Computed values

Formula  Symmetry  Theory  Majority-spin plasma energy [eV]  Majority-spin density of states at the Fermi level [per eV per atom]  Electron-phonon coupling strength in the majority-spin channel  Majority-spin transport electron-phonon coupling constant  ħω_p (minority spin) [eV]  N(E$_F$) for minority spin [per eV per atom]
Al$_3$Co$_4$Si  P4/mmm  DFT (PBEsol)  3.3  0.29  0.27  0.29  2.3  0.18